First-principles data

Li3SrC16(BO3) (space group P-6m2, #187) by r2SCAN meta-GGA -> unit cell volume (24 atoms) 219.6 Å³
Zr3Se (space group P42/n, #86) by r2SCAN meta-GGA -> volume of the unit cell (Z = 8) 659.5 Å³, volume per atom 20.61 Å³
CuTeSCl (space group P21/c, #14) by r2SCAN+rVV10 -> unit-cell volume (Z = 4) 382.7 Å³
Mg4Ge3Se5Te2 (space group R3m) by SevenNet-l3i5 (machine-learned potential) -> unit cell volume (hexagonal axes, Z = 3) 981.2 Å³
Ba2IrTaS6 (space group P-3m1, #164) by r2SCAN+rVV10 -> volume of the unit cell 230.1 Å³, number of formula units Z 1, volume per atom 23.01 Å³
Na3La3S3Te2Se (space group Cm, #8) by r2SCAN+SOC -> volume of the conventional unit cell 696.3 Å³, number of atoms in the cell 24
ScIn2YN4 (space group R3m) by DFT (PBEsol) -> volume of the conventional unit cell (hexagonal axes, Z = 3) 302.4 Å³
CoTeI (space group P21/m, #11) by r2SCAN+rVV10 -> unit cell volume (Z = 2) 156.5 Å³
LaAuAl (space group Imm2, #44) by r2SCAN meta-GGA -> cell volume V (Z = 4) 284.1 Å³
AgPSe2 (space group C2/m, #12) by r2SCAN meta-GGA -> unit cell volume (16 atoms) 377.4 Å³, volume per atom 23.59 Å³
Ag2SnH6 (space group Fm-3m) by PET-OMat-S (machine-learned potential) -> cell volume V 403.6 Å³, number of atoms in the cell 36
Li6CS (space group P-6m2, #187) by r2SCAN meta-GGA (remark: doubtful) -> cell volume V (8 atoms) 96.76 Å³, volume per atom 12.10 Å³
P4S7 (space group P21/c, #14) by r2SCAN+rVV10 -> volume of the conventional unit cell 1045 Å³, number of formula units Z 4
TiRu2O6 (space group C2/m, #12) by r2SCAN meta-GGA -> conventional cell volume 184.7 Å³, number of formula units Z 2
Li4MgZn3As4 (space group P-43m, #215) by DFT (PBEsol) -> volume of the unit cell (12 atoms) 211.0 Å³, volume per atom 17.58 Å³
Sr3Pt2O7 (space group Cmc21, #36) by r2SCAN meta-GGA -> cell volume V 645.6 Å³, number of formula units Z 4